With PET-MAD-S 1.6 (machine-learned potential), we obtain for Ca2HgF6 (Immm) (-2.4% biaxial strain in the (001) plane) an atomic volume of 13.4 Å³ per atom.
Calculations on tetragonal C3PaY (P4/mmm) with r2SCAN meta-GGA yield a density of 7.79 g/cm^3, a formation energy with respect to competing phases of 71 meV per atom, a cohesion energy of 7.08 eV per atom and a total density of states (TDOS) at EF of 0.55 per eV per atom.
With r2SCAN meta-GGA, we obtain for kesterite CZTSe a K/G of 2.39, a vl of 4.21 km s⁻¹, a shear wave velocity of 2.18 km s⁻¹, a mean sound speed of 2.44 km s⁻¹, a T_Debye of 255 K and a minimum lattice contribution to the thermal conductivity of 0.59 W/(m·K).
With r2SCAN+U, we obtain for monoclinic Cr2MnO8Tl (C2/m) an energy above the convex hull of 23 meV per atom, a density of 4.34 g/cm^3 and a formation enthalpy with spin-orbit coupling of -1.665 eV per atom.
With r2SCAN+U, we obtain for monoclinic CoMnO4 (C2/c) an atomic volume of 10.6 Å³ per atom.
With r2SCAN+rVV10, we obtain for the NiAl(110)/Si-terminated RuSi(111) (caesium chloride structure) interface a work of separation W_sep of 2.78 J m⁻², a work of adhesion (capped at twice the metal surface energy) of 2.78 J m⁻², a wetting angle of 67 ° and an interlayer distance at the interface of 1.70 angstrom.
With r2SCAN meta-GGA, we obtain for the (11-20) surface of SrGe7P12 (R-3) (ending in half a plane of SrGe over P) a change in distance of the outermost Sr atoms from the slab midplane on relaxation of -0.75 angstrom and a change in distance of the outermost Ge atoms from the slab midplane on relaxation of 0.01 angstrom.
With r2SCAN+rVV10, we obtain for the (021) surface of CuTiSn2S5 (Cmc21) (ending in S over Sn and, on the other side, ending in S over S and S) an averaged surface energy E_surf of 0.42 J m⁻² and an average of the principal surface stresses (mean of both faces, tension positive) of 0.9 N/m.
With r2SCAN meta-GGA, we obtain for orthorhombic Ba3Cl2Se4Sn (Cmc21) a magnetic moment of 0.00 μ_B/atom.
With HSE06 with spin–orbit coupling, we obtain for CB electrons in triclinic O9P2Ti2 (P-1) (remark: The electrons are so heavy that they may hop rather than move in bands, which the calculation assumes) a Seebeck coefficient S at T = 600 K and doping concentration 1e+18 cm⁻³ of -850 μV/K, a Seebeck coefficient S at T = 600 K and doping concentration 1e+19 cm⁻³ of -651 μV/K, a Seebeck coefficient S at T = 600 K and doping concentration 1e+20 cm⁻³ of -453 μV/K and a Seebeck coefficient S at T = 600 K and doping concentration 1e+21 cm⁻³ of -259 μV/K.
With HSE06 hybrid DFT, we obtain for orthorhombic Ni5Zr (Cmmm) (+1.6% strain applied along the [010] axis) a wavenumber of the lowest-lying optical phonon at the Brillouin zone centre (negative if imaginary) of 135.0 cm^-1.
Calculations on a dilute Rh impurity in epsilon-ditungsten carbide with r2SCAN meta-GGA (remark: it replaces W) yield a solution enthalpy at the solid solubility limit of 0.95 eV and a ΔV of -0.2 Å³ per solute atom.
With r2SCAN meta-GGA, we obtain for monoclinic Al4AsIn2PSb4 (Cm) an E_form of -0.27 eV per atom.
Calculations on SrNiO3 (Pm-3m) with MACE-MPA-0 (machine-learned potential) yield an atomic volume of 11.8 Å³ per atom.
Calculations on hexagonal Ge2La3RhZn3 (P-62m) with DFT (PBEsol) yield a N(E) within ~0.4 eV of EF of 0.426 states/eV per atom.
Calculations on tetragonal Cl6FeK2Mn (I4/m) with HSE06 hybrid DFT yield a theoretical direct band gap of 3.72 eV.
Calculations on monoclinic Ba2CuO8P2 (C2/m) (evaluated at temperature T = 300 K) with r2SCAN meta-GGA yield a median mean free path Λ of thermal energy carriers of 21 nm, a median group velocity of heat-carrying phonons of 2.4 km s⁻¹ and a median lifetime of heat-carrying phonons of 7.8 ps.
With r2SCAN meta-GGA, we obtain for cubic AlCoNiTa (F-43m) (1/1 superlattice) a N(E) within ~0.4 eV of EF of 0.850 states/eV per atom, a Voigt–Reuss–Hill shear modulus of 52.16 GPa, a VRH Young's modulus of 145.0 GPa, a Poisson's ratio from the Hill-averaged bulk and shear moduli of 0.390, a polycrystalline longitudinal elastic wave velocity vl of 5.250 km s⁻¹ and a speed of sound (shear waves, polycrystal) of 2.233 km s⁻¹.
With HSE06 with spin–orbit coupling, we obtain for electrons in Ba3Ir(CN)3 (P63/m) a Seebeck coefficient S at T = 300 K and doping concentration 1e+18 cm⁻³ of -444 μV/K, a Seebeck coefficient S at T = 300 K and doping concentration 1e+19 cm⁻³ of -251 μV/K and a Seebeck coefficient S at T = 300 K and doping concentration 1e+20 cm⁻³ of -93 μV/K.
Calculations on hexagonal I3KV (P63/mmc) with HSE06 hybrid DFT (remark: not the ground state) yield a wavenumber of the lowest-lying optical phonon at the Brillouin zone centre (negative if imaginary) of -28.37 cm^-1.
Calculations on cubic AuCuInMg (F-43m) with r2SCAN meta-GGA yield a copper 3d occupation number per atom of 9.8, a centre of gravity of the occupied Cu 3d states with respect to the Fermi energy of -3.30 eV, a gold 5d occupation number per atom of 9.7, a centre of gravity of the occupied Au 5d states with respect to the Fermi energy of -5.54 eV, an indium 5s occupation number per atom of 1.4 and a centre of gravity of the occupied In 5s states with respect to the Fermi energy of -6.50 eV.
Calculations on the AlB2-type BaGa2(11-20) surface (t_film = 4.4 Å) with TM (remark: doubtful: it includes the strain energy of another functional's geometry) yield an E_surf of 0.83 J m⁻².
With r2SCAN meta-GGA, we obtain for rhombohedral F7NaTl2 (R-3m) an energy above the convex hull of 28 meV per atom, a cohesion energy of 3.34 eV per atom, a density of 6.82 g/cm^3 and a formation enthalpy with spin-orbit coupling of -2.172 eV per atom.
With r2SCAN meta-GGA, we obtain for tetragonal lanthanum oxyselenide (I4/mmm) (biaxial ε∥ = +1%, (001) plane) a theoretical band-gap energy of 2.94 eV.
Calculations on tetragonal Ge2MoNi9 (P4/mmm) with r2SCAN meta-GGA yield a germanium 4p occupation number per atom of 3.1 and a centre of gravity of the occupied Ge 4p states with respect to the Fermi energy of -5.14 eV.
With DFT (PBEsol), we obtain for orthorhombic lanthanum diselenide (Immm) (biaxial ε∥ = +2.25%, (010) plane) a wavenumber of the lowest-lying optical phonon at the Brillouin zone centre (negative if imaginary) of -38.89 cm^-1.
Calculations on monoclinic Ni3Sn4(20-1) on monoclinic LuNbO4(010) with r2SCAN+rVV10 (remark: this method failed a lab check: work of separation) yield a work of separation W_sep of 0.48 J m⁻².
With r2SCAN meta-GGA, we obtain for orthorhombic BV2 (Fddd) an EFG tensor eigenvalue Vzz for B of 1.26 ×10²¹ V/m², a B-site field-gradient asymmetry parameter of 0.04, an absolute value of eQV_zz/h at the boron nucleus of 1.24 MHz and a highest-frequency B NQR line of 0.619 MHz.
Calculations on Sc3Zr3MnTe2 (P-62m) with r2SCAN meta-GGA yield an EFG tensor eigenvalue Vzz for Sc of -4.16 ×10²¹ V/m², a Sc-site field-gradient asymmetry parameter of 0.29, an absolute value of eQV_zz/h at the scandium nucleus of 22.1 MHz, a highest-frequency Sc NQR line of 4.70 MHz, an EFG tensor eigenvalue Vzz for Zr of -3.10 ×10²¹ V/m² and a Zr-site field-gradient asymmetry parameter of 0.60.
Calculations on Cr4SnSe8 (R-3m) (at 300 K) with r2SCAN meta-GGA yield a cubic force at classical thermal amplitudes (% of harmonic) of 23, a 4ph percentage of the scattering rate of heat-carrying modes of 9 and a coherence contribution to lattice thermal conductivity in percent of 7.
With r2SCAN meta-GGA, we obtain for Ba3Sr4Ag2 (C2/m) an average Ba Bader charge of 0.32 e, an average Sr Bader charge of 0.54 e and an average Ag Bader charge of -1.56 e.
With HSE06 with spin–orbit coupling, we obtain for CB electrons in orthorhombic H4Li3Rh (Cmcm) a Seebeck coefficient S at T = 900 K and doping concentration 1e+18 cm⁻³ of -454 μV/K, a Seebeck coefficient S at T = 900 K and doping concentration 1e+19 cm⁻³ of -439 μV/K, a Seebeck coefficient S at T = 900 K and doping concentration 1e+20 cm⁻³ of -253 μV/K and a Seebeck coefficient S at T = 900 K and doping concentration 1e+21 cm⁻³ of -107 μV/K.